NaAsS2 in C2/c, (100) surface, 13.2 Å film by PBEsol+D3(BJ) => surface ionization energy 5.03 eV
CsLa2CuSe4 in Cmcm, (001) surface, ending in Se over La, from the bulk band edges by HSE06 => surface ionization energy 5.50 eV
WSi2O6 in C2/c, (100) surface, ending in O over W, from the bulk band edges by r2SCAN+U => surface ionization energy 5.64 eV
In(SeO3)(OH) in P-1, (010) surface, ending in 2 O over Se, from the bulk band edges by r²SCAN => surface ionization energy 7.25 eV
Cs2WO3(SeO3) in Pnma, (001) facet by r²SCAN => surface ionization energy 5.62 eV
CdIn3SnP5 in C222_1, (011) facet by r2SCAN+rVV10 => surface ionization energy 5.44 eV
YCrO4F in C2/m, (001) facet, O-terminated, with Cr beneath, from the bulk band edges by r²SCAN => surface ionization energy 8.69 eV
Ga3AlSeTe5 in Cm, (010) facet, d_slab = 8.3 Å by r²SCAN => surface ionization energy 5.58 eV